DFT results

Crystal; Space group; Theory; Remark; Result
SnCuYSe2S; Cc, monoclinic; PBEsol; -; "volume of the unit cell 535.5 Å³; number of atoms in the cell 24; volume per atom 22.31 Å³"
CaSr2Ra3Se3Te3; Cm, monoclinic; PET-MAD-S 1.6 (machine-learned potential); -; "volume of the unit cell (24 atoms) 907.8 Å³; volume per atom 37.83 Å³"
InPdCa2; Cmmm, orthorhombic; PET-OMat-S (machine-learned potential); doubtful: it relaxed to a cell whose proportions differ from the given one's by over 8%; volume of the unit cell (8 atoms) 202.3 Å³
ZrTiPb2O6; P4/mmm, tetragonal; r²SCAN; -; "volume of the unit cell (10 atoms) 133.0 Å³; volume per atom 13.30 Å³"
In3Se2S2; C2/m, monoclinic; r2SCAN+rVV10; -; "volume of the unit cell (14 atoms) 329.0 Å³; volume per atom 23.50 Å³"
RuN3O3Br; P63mc, hexagonal; PET-MAD-S 1.6+D3(BJ) (machine-learned potential); -; volume of the unit cell (16 atoms) 299.1 Å³
PbSnSeTe; Pm, monoclinic; PBEsol; -; "volume of the unit cell 121.4 Å³; number of formula units Z 1"
VNb2N3; P-6m2, hexagonal; r²SCAN; -; volume of the unit cell (6 atoms) 60.76 Å³
LaBa2SbO6; R-3, rhombohedral; r²SCAN; -; "volume of the unit cell (hexagonal axes) 484.9 Å³; number of atoms in the cell 30"
AlGa2InP4; Pm, monoclinic; PBE; -; volume of the unit cell (8 atoms) 177.2 Å³
CoMn; P-6m2, hexagonal; MEAM (force field); -; "volume of the unit cell (Z = 1) 22.98 Å³; volume per atom 11.49 Å³"
PdHfGe; P63mc, hexagonal; r²SCAN; -; volume of the unit cell (Z = 2) 104.6 Å³
AuMg2; Pnma, orthorhombic; r²SCAN; -; "volume of the unit cell 227.9 Å³; number of atoms in the cell 12"
Cu5MgO6; P3m1, trigonal; MACE-MPA-0 (machine-learned potential); -; volume of the unit cell (12 atoms) 140.4 Å³
SnPbI6; P-3m1, trigonal; r2SCAN+rVV10; -; volume of the unit cell (Z = 4) 1464 Å³
K2WO4 (potassium tungstate); C2/m, monoclinic; vdW-DF3-opt2; -; "volume of the unit cell 504.8 Å³; number of formula units Z 4"